First-principles data

Calculations on Mg<sub>5</sub>Mn<sub>3</sub>O<sub>8</sub> in R-3m, no. 166 with r²SCAN+U yield a calculated density of 4.33 g/cc and an E<sub>compound</sub> − E<sub>competing</sub> phases of 17 meV/atom.
Calculations on Ga4PAsSb2 in Pmm2 (-1.5% uniaxial strain along [010]) with vdW-DF3-opt2 yield a lowest zone-centre optic mode frequency (negative when imaginary) of 52.71 cm-1.
With r2SCAN, we obtain for Zr3NiRhPtAl3 in P-6 an imaginary dielectric function ε<sub>2</sub> (interband only) at 3 eV of 15 and an imaginary dielectric function ε<sub>2</sub> (interband only) at 5 eV of 10.
With r2SCAN, we obtain for KGaTiO<sub>4</sub> in I-4, no. 82 a self-trapping energy E<sub>ST</sub> of a hole of 0.94 eV and an ε<sub>STH</sub> − ε<sub>VBM</sub> of 2.06 eV.